- hexagonal Ru₃Sc₃GeAs₂ (P-62m, hexagonal): r2SCAN elastic stiffness C11 295 GPa, elastic stiffness C12 111 GPa, elastic stiffness C13 105 GPa, elastic stiffness C33 269 GPa, elastic stiffness C44 86.9 GPa
- tetragonal RuScSbO₆ (P4₂nm, tetragonal): HSE06 theoretical minimum vertical gap between the valence and conduction bands 2.47 eV
- Gd2Zr2O7 (C2/m): r2SCAN elastic stiffness C44 16.6 GPa, elastic stiffness C55 45.1 GPa, elastic stiffness C66 35.5 GPa, elastic stiffness C15 -15.9 GPa, elastic stiffness C25 30.7 GPa, elastic stiffness C35 4.2 GPa
- tetragonal TiMgO₃ (I4/mcm, tetragonal): HSE06 theoretical minimum vertical gap between the valence and conduction bands 3.85 eV, bandgap calculated with spin–orbit coupling (SOC) 3.73 eV [experimental value: TiMgO3 (R-3): band gap = 3.7 eV (298 K); TiMgO3 (geikielite, R-3): band gap = 3.7 eV]
- GaPO3Se (P1): r2SCAN (remark: signs depend on the cell's orientation) r53 Pockels coefficient -1.54 pm/V, r31 Pockels coefficient -1.47 pm/V, r62 Pockels coefficient 1.46 pm/V, r21 Pockels coefficient 1.26 pm/V, r13 Pockels coefficient 1.17 pm/V, r63 Pockels coefficient -1.12 pm/V
- rhombohedral Ag₂Ti₂C (R-3m, rhombohedral): MACE-MPA-0 (machine-learned potential) wavenumber of the lowest-lying optical phonon at the Brillouin zone centre (negative if imaginary) 60.19 cm^-1
- orthorhombic Sc₂Sr₂O₅ (Ima2, orthorhombic): r2SCAN volumetric mass density 4.28 g/cc, ΔE vs. competing phases 32 meV per atom, E_coh 6.34 eV per atom
- MnPdAu2 (I-4m2): r2SCAN Mn 3d electron count per atom (filled states) 5.4, EF-referenced center of mass of the occupied Mn 3d partial DOS -3.35 eV, Pd 4d electron count per atom (filled states) 9.5, EF-referenced center of mass of the occupied Pd 4d partial DOS -2.69 eV, Au 5d electron count per atom (filled states) 9.7, EF-referenced center of mass of the occupied Au 5d partial DOS -4.73 eV